DFT results

We ran r2SCAN shifted to the HSE06 gap on In2NpCl3F3 in Amm2 and found that its theoretical absorption onset relative to the band gap is 0.08 eV, its optical absorption edge at 10 μm⁻¹ (direct transitions only) is 3.31 eV, its direct absorption coefficient at 589 nm is 6.2 per μm and its photovoltaic efficiency limit of a 0.5 μm film from direct optical transitions is 29.6 %.

We ran r2SCAN shifted to the HSE06 gap on TbDy2YN4 in P2/m (remark: 4f levels left out) and found that its theoretical absorption onset relative to the band gap is 0.30 eV, its optical absorption edge at 10 μm⁻¹ (direct transitions only) is 1.35 eV, its direct absorption coefficient at 589 nm is 21 per μm and its photovoltaic efficiency limit of a 0.5 μm film from direct optical transitions is 23.0 %.

We ran r2SCAN+U shifted to the HSE06 gap on Nd3Ti4O12 in Pnma (remark: 4f levels left out) and found that its theoretical absorption onset relative to the band gap is 0.17 eV, its optical absorption edge at 10 μm⁻¹ (direct transitions only) is 1.85 eV and its photovoltaic efficiency limit of a 0.5 μm film from direct optical transitions is 24.2 %.

When CsMoH2Cl8 in P-1 is calculated with r2SCAN+U+rVV10 shifted to the HSE06 gap, the theoretical absorption onset relative to the band gap is 0.51 eV, the optical absorption edge at 10 μm⁻¹ (direct transitions only) is 2.21 eV, the direct absorption coefficient at 589 nm is 6.7 per μm and the photovoltaic efficiency limit of a 0.5 μm film from direct optical transitions is 19.7 %.